Calculated properties

Crystal  Symmetry  Method  Result
LiRhS2  P-3m1  r²SCAN  unit-cell volume 62.84 Å³; number of formula units Z 1
CsNa(ClO4)2  R3m  HSE  unit-cell volume (hexagonal axes, 36 atoms) 633.2 Å³
CuTi2Te4  Fd-3m  r²SCAN  unit-cell volume 1468 Å³; number of atoms in the cell 56
51R-silicon carbide  R3m  GGA-PBEsol  unit-cell volume (hexagonal axes, 102 atoms) 1054 Å³